Calculations on ScIn3O6 (R-3, rhombohedral) with PBE yield a volume of the conventional unit cell (hexagonal axes) of 776.5 Å³ and a number of formula units Z of 6.
With SevenNet-0+D3(BJ) (machine-learned potential), we obtain for GeSi3O8 (Cmmm) a volume of the conventional unit cell of 199.0 Å³, a number of atoms in the cell of 24 and a volume per atom of 8.293 Å³.
Calculations on CaCu2C2 (Fddd, orthorhombic) with r2SCAN+SOC yield a volume of the conventional unit cell (40 atoms) of 494.7 Å³.
Calculations on CsMgZnBO3Br2 (R3, rhombohedral) with mBEEF yield a volume of the conventional unit cell (hexagonal axes) of 691.2 Å³, a number of formula units Z of 3 and a volume per atom of 25.60 Å³.